With r2SCAN, we obtain for Au2InBi [Pm] an E above hull of 46 meV per atom, a cohesive energy per atom of 2.99 eV/atom, a N(EF) of 0.38 per eV per atom, a γ_band of 3.60 mJ/(mol K²), a calculated density of 12.89 g/cm^3 and a ΔEf with SOC of -0.077 eV/atom.